compound & symmetry & method & computed band gap by DD-RSH-CAM [eV] \\
\hline
monoclinic Be$_7$Se$_2$Te$_5$ & P2$_1$ & DD-RSH-CAM & 3.43 \\